Computed values

C9H13N3O5 (P21) / r2SCAN+rVV10 / mh* along a: 8.9 m0 / hole mass along the b-axis: 18 m0
ZnSnSbAs (Cc), C substitutional on Sb / HSE06 / (0/-) level relative to the valence band maximum: 0.01 eV / (0/-) level's depth below the conduction band minimum: 0.50 eV
SrPaO2N (I4/mcm) / r2SCAN / number of electrons in occupied 2p states per N atom: 4.0 / N 2p-band center vs. VBM (occupied states): -1.99 eV
sodium indium sulfide NaInS2 (R-3m) / r2SCAN+rVV10 / total magnetic moment per atom: 0.00 μ_B/atom
Heusler Co2FeGe, (111)-oriented surface, top layer half a plane of Fe, then Co / r2SCAN / mean in-plane tensile surface stress: 1.9 N/m
barium indium nitride Ba9In4N (I4/m) / r2SCAN / total magnetic moment per atom: 0.00 μ_B/atom
vanadium gallium carbide V5GaC2 (Immm), (121)-oriented surface / r2SCAN / E_vac − EF: 4.20 eV
NbSTe (F-43m) / r2SCAN / D(E) averaged from about 0.4 eV below to about 0.4 eV above EF: 0.692 states/eV per atom
plumboselite (Pb3SeO5) (Cmc21), sheet, 1 layer / r2SCAN+rVV10 / E_vac − E_VBM: 5.74 eV
AgAl(SeO4)2 (P-3) / r2SCAN / DOS effective mass md* of the conduction band: 0.47 m0 / effective density of states for electrons at room temperature: 8.1e+18 cm^-3 / energy of the next conduction band above the lowest one: 1.70 eV / effective mass of holes: 6.9 m0 / m*_DOS,h: 25 m0 / effective valence band density of states (300 K): 3.2e+21 cm^-3
elpasolite K2NaCuF6 / r2SCAN / number of electrons in occupied 3p states per K atom: 6.0 / K 3p-band center vs. VBM (occupied states): -9.92 eV / number of electrons in occupied 3d states per Cu atom: 8.7 / Cu 3d-band center vs. VBM (occupied states): -3.10 eV / number of electrons in occupied 2p states per F atom: 5.7 / F 2p-band center vs. VBM (occupied states): -1.71 eV
HfTaS2Se2 (C2/m), freestanding sheet, 4 layers / rVV10 / cleavage energy: 0.47 J/m²